| crystal | symmetry | functional | result |
|---|---|---|---|
| monoclinic Cu4Pt5Pd | #10 | PET-OMat-S (machine-learned potential) | cell volume V 142.3 Å³; number of formula units Z 1 |
| In2AlGaAs2Sb2 | Pm | PBE | cell volume V 238.7 Å³; number of formula units Z 1; volume per atom 29.84 Å³ |
| rhombohedral AlAuSr2 | #160 | PET-MAD-S 1.6 (machine-learned potential) | cell volume V (hexagonal axes) 427.8 Å³; number of formula units Z 3; volume per atom 35.65 Å³ |
| rhombohedral RhLa2CaS6 | #148 | PBEsol | cell volume V (hexagonal axes, 30 atoms) 656.6 Å³ |
| tetragonal LaSCl (lanthanum sulfochloride) | #129 | PBEsol | cell volume V 156.8 Å³; number of formula units Z 2; volume per atom 26.14 Å³ |
| rhombohedral ZnCuBa2 | #160 | HSE06 | cell volume V (hexagonal axes, 12 atoms) 470.4 Å³; volume per atom 39.20 Å³ |
| tetragonal Co2Sr2O5 | #123 | PBE | cell volume V 112.5 Å³; number of atoms in the cell 9 |
| hexagonal TaSiC2 | #186 | PBE | cell volume V 99.36 Å³; number of formula units Z 2 |
| orthorhombic GaFeGe | #70 | PET-OMat-S (machine-learned potential) | cell volume V (48 atoms) 695.2 Å³ |
| RbNaSmTaO5 | P4/nmm | r²SCAN | cell volume V (18 atoms) 271.8 Å³ |
| CuPF4 | R-3m | TPSS | cell volume V (hexagonal axes, Z = 3) 219.3 Å³; volume per atom 12.18 Å³ |
| hexagonal vanadium disilicide | - | PBEsol | cell volume V (Z = 3) 112.9 Å³ |
| α-dysprosium sesquisulfide | - | rev-vdW-DF2 | cell volume V 422.6 Å³; number of formula units Z 4 |
| rhombohedral AlGaO3 | #160 | PBEsol | cell volume V (hexagonal axes, 30 atoms) 291.1 Å³ |
| paramontroseite vanadium(IV) oxide | - | HSE06 | cell volume V (12 atoms) 128.0 Å³; volume per atom 10.67 Å³ |
| tetragonal GaS (gallium monosulfide) | #140 | MACE-MPA-0 (machine-learned potential) | cell volume V (Z = 8) 344.9 Å³; volume per atom 21.56 Å³ |
| monoclinic NbTiC2 | #10 | PBEsol | cell volume V (Z = 3) 125.6 Å³ |
| HfRuPtSi2 | I-4m2 | PBEsol | cell volume V 152.2 Å³; number of atoms in the cell 10 |
| scheelite-type SrMoO4 | I41/a | r²SCAN | cell volume V 350.9 Å³; number of formula units Z 4 |
| orthorhombic PtZrSi | #62 | PET-OMat-S (machine-learned potential) | cell volume V 198.4 Å³; number of formula units Z 4; volume per atom 16.53 Å³ |
| tetragonal TlAuS2 | #127 | r2SCAN+SOC | cell volume V (Z = 2) 200.7 Å³ |
| orthorhombic Ga2Co2Sr | #70 | PET-OMat-S (machine-learned potential) | cell volume V 751.0 Å³; number of atoms in the cell 40 |
| hexagonal AlOs4Re2B5 | #187 | r²SCAN | cell volume V (12 atoms) 133.1 Å³; volume per atom 11.09 Å³ |
| tetragonal Al4IrLaSi2 | #123 | r²SCAN | cell volume V 146.2 Å³; number of atoms in the cell 8 |
| 1T-CrTe2 | P-3m1 | r2SCAN+rVV10 | cell volume V (3 atoms) 78.26 Å³ |
| tetragonal Al4ZnPd | #97 | PET-OMAD-S (machine-learned potential) | cell volume V (12 atoms) 189.7 Å³; volume per atom 15.80 Å³ |
| monoclinic Co2Cu3K8O10 | #8 | PBE+U | cell volume V (46 atoms) 811.0 Å³ |
| tetragonal Al4PtRh3 | #123 | HSE06 | cell volume V (Z = 1) 107.3 Å³; volume per atom 13.42 Å³ |
| hexagonal Pb2FeSc6 | #189 | PBEsol | cell volume V 196.7 Å³; number of formula units Z 1 |
| tetragonal Ag3Ni | #139 | rMS-RPBEl | cell volume V 123.8 Å³; number of atoms in the cell 8; volume per atom 15.47 Å³ |
| tetragonal ordered In0.6Al0.4As | #119 | HSE06 | cell volume V (20 atoms) 522.5 Å³; volume per atom 26.12 Å³ |
| triclinic Cr8AlY7Te8O48 | #2 | r2SCAN+U | cell volume V 862.6 Å³; number of atoms in the cell 72 |